Simulation summary

Within r²SCAN+rVV10, Ac2SnAt2 (space group R-3m) is found to have a conventional cell volume (hexagonal axes) of 683.5 Å³, a number of formula units Z of 3 and a volume per atom of 45.57 Å³.

CuCd2GaTe4 (space group I-42m) was studied in r²SCAN, where its conventional cell volume (Z = 2) equals 497.8 Å³.

Within r²SCAN+rVV10, MnCr2O8 (space group C2/m) is found to have a unit cell volume of 269.5 Å³ and a number of atoms in the cell of 22.

Within MACE-MPA-0 (machine-learned potential), SrCaCo4Ga2B2 (space group C2) is found to have a cell volume V of 306.9 Å³ and a number of atoms in the cell of 20.

Within r²SCAN, Ti2Rh5As (space group Pbam) is found to have a volume of the conventional unit cell (Z = 2) of 224.5 Å³.

Fe3Br5F2 (space group P2/m) was studied in r²SCAN+U, where its cell volume V (Z = 2) equals 501.8 Å³ and its volume per atom equals 25.09 Å³.

YAu2Cl7 (space group P1) was studied in r²SCAN+D4, where its unit cell volume equals 269.1 Å³, its number of formula units Z equals 1 and its volume per atom equals 26.91 Å³.

Within GGA-PBEsol, CsLiZnF6 (space group P-31c) is found to have a unit cell volume (Z = 2) of 289.8 Å³.

YScF6 (space group Fm-3m) was studied in GGA-PBEsol, where its unit cell volume (32 atoms) equals 582.4 Å³.

BaCdSb2 (space group I4/mmm) was studied in r²SCAN+rVV10, where its volume of the unit cell (16 atoms) equals 509.0 Å³ and its volume per atom equals 31.81 Å³.

Within GGA-PBEsol, antiperovskite Er3TlC is found to have a conventional cell volume (Z = 1) of 110.2 Å³ and a volume per atom of 22.04 Å³.

BaYPt2 (space group Pmmn) was studied in r²SCAN, where its unit cell volume (8 atoms) equals 208.6 Å³.

Within HSE, Li7Fe6O13 (space group P1) is found to have a unit cell volume of 230.9 Å³, a number of formula units Z of 1 and a volume per atom of 8.880 Å³.

spinel Ni3Se4 was studied in HSE12s, where its unit cell volume equals 955.7 Å³ and its number of formula units Z equals 8.

Within LDA, Sr2(BH4)I3 (space group Pm) is found to have a volume of the unit cell of 236.7 Å³ and a number of formula units Z of 1.

Hf7Ni3 (space group P6_3mc) was studied in r²SCAN, where its unit cell volume (20 atoms) equals 378.0 Å³.

MgZn3STeSe2 (space group Pmm2) was studied in GGA-PBEsol, where its volume of the unit cell equals 189.5 Å³, its number of formula units Z equals 1 and its volume per atom equals 23.69 Å³.

Within GGA-PBEsol, LaMnFePb2 (space group I-4m2) (remark: not the ground state) is found to have a conventional cell volume of 229.5 Å³ and a number of formula units Z of 2.

HfTiN2 (space group C2/m) was studied in WC, where its volume of the unit cell equals 169.1 Å³ and its number of formula units Z equals 4.

zinc-blende MgSe was studied in r²SCAN+rVV10, where its unit cell volume (8 atoms) equals 208.4 Å³.

Mg2Cd4SeS3Te2 (space group P1) was studied in PET-OMAD-S (machine-learned potential), where its volume of the conventional unit cell (Z = 1) equals 331.0 Å³.

Within GGA-PBEsol, Hf4AgCu (space group P4/mmm) is found to have a volume of the conventional unit cell (Z = 1) of 114.0 Å³.

Within r²SCAN, MnCu3Te4 (space group P-43m) (remark: doubtful) is found to have a volume of the conventional unit cell (8 atoms) of 198.5 Å³ and a volume per atom of 24.82 Å³.

φ-AgIn2 was studied in r²SCAN, where its unit-cell volume equals 269.2 Å³ and its number of atoms in the cell equals 12.